Crystal; Symmetry; Functional; Result
orthorhombic gallium vanadate; Cmcm, no. 63; DFT-PBEsol; unit cell volume (24 atoms) 275.9 Å³
Nb3Ge5As; C2; r2SCAN+SOC; "unit cell volume (Z = 2) 292.2 Å³; volume per atom 16.24 Å³"
tetragonal Sc2Co; I4/mcm, no. 140; r2SCAN+D3; unit cell volume (Z = 4) 220.0 Å³
trigonal Co5Pt2Cu; P3m1, no. 156; DFT (LDA); "unit cell volume (8 atoms) 93.33 Å³; volume per atom 11.67 Å³"
ScNiPt4; Cmmm; DFT-PBEsol; "unit cell volume 193.5 Å³; number of formula units Z 2; volume per atom 16.12 Å³"
tetragonal LaPdGe2Si; I4mm, no. 107; DFT-PBEsol; unit cell volume (Z = 2) 190.8 Å³
orthorhombic iridium monosilicide; Pmmn, no. 59; DFT-r2SCAN; unit cell volume (Z = 2) 54.48 Å³
rhombohedral In3Al2Sb2As3; R3m, no. 160; DFT-PBEsol; "unit cell volume (hexagonal axes) 854.7 Å³; number of formula units Z 3"
tetragonal Y2Ni2Pb; P4/mbm, no. 127; DFT-r2SCAN; "unit cell volume (Z = 2) 203.3 Å³; volume per atom 20.33 Å³"
orthorhombic Y2NiBe2Si; Pmm2, no. 25; DFT-r2SCAN; "unit cell volume (Z = 1) 103.1 Å³; volume per atom 17.18 Å³"
cubic KNaMg2F6; Fm-3m, no. 225; r2SCAN+rVV10; "unit cell volume 482.0 Å³; number of formula units Z 4"
cubic silver(II) oxide; Pm-3m, no. 221; DFT-PBE; unit cell volume (Z = 3) 82.20 Å³